MACE-MPA-0 (machine-learned potential) gives SrZrTeO6 [P312] a volume of the conventional unit cell of 140.2 Å³, a number of atoms in the cell of 9 and a volume per atom of 15.58 Å³. PET-OMat-S+D3(BJ) (machine-learned potential) gives NaFeN [P6_3mc] a volume of the conventional unit cell (Z = 2) of 75.23 Å³.